N12 gives a (100) film of YIr2P2 (roughly 8 angstroms thick, using the ordered phase's crystallographic axes) a WF of 3.94 eV.

r2SCAN predicts that LaCoC2(001) (space group #9) (terminated by a half-occupied layer of La over Co) has a WF of 1.99 eV.

r2SCAN predicts that LaNi2Si(0001) (space group #166) (terminated by a half-occupied layer of La over Ni) has a WF of 1.79 eV.

r2SCAN gives CrFe4(117) (space group #69) a WF of 4.47 eV.